Calculated properties

According to r²SCAN, Na2NiF4 (space group P21/c, #14) has a unit-cell volume of 173.2 Å³, a number of formula units Z of 2 and a volume per atom of 12.37 Å³.
At the r²SCAN+U level, CaCoF6 (space group R-3, #148) shows a unit-cell volume (hexagonal axes, 24 atoms) of 314.4 Å³.
At the PBEsol level, K2LiAs (space group Cmcm, #63) shows a unit-cell volume (16 atoms) of 476.3 Å³.
According to r²SCAN+SOC, HfVGe2 (space group Imm2) has a unit-cell volume (Z = 2) of 142.2 Å³.
According to PET-MAD-S 1.6 (machine-learned potential), Sc4AlInSi4 (space group P4/m) has a unit-cell volume of 181.2 Å³ and a number of formula units Z of 1.
At the r²SCAN+U level, NaMo2F7 (space group Fm-3m, #225) shows a unit-cell volume (40 atoms) of 551.2 Å³.
According to r²SCAN+rVV10, CaNi2P4 (space group Fddd, #70) has a unit-cell volume of 896.2 Å³, a number of atoms in the cell of 56 and a volume per atom of 16.00 Å³.
At the r²SCAN level, cuprite-type silver oxide shows a unit-cell volume (Z = 2) of 107.4 Å³ and a volume per atom of 17.91 Å³.
According to r²SCAN+rVV10, Sc2NiAs (space group Amm2, #38) has a unit-cell volume of 139.9 Å³, a number of formula units Z of 2 and a volume per atom of 17.49 Å³.
At the PBEsol level, CaLa2TiP4 (space group P2/m) shows a unit-cell volume of 178.9 Å³ and a number of atoms in the cell of 8.
At the PBEsol level, La3Rh2In3 (space group P-62m, #189) shows a unit-cell volume (Z = 1) of 197.4 Å³ and a volume per atom of 24.68 Å³.
According to PBEsol, FeCo3 (space group Pmmn, #59) (remark: doubtful: the run may have ended in a false, metastable or unconverged electronic or spin state) has a unit-cell volume of 164.1 Å³ and a number of atoms in the cell of 16.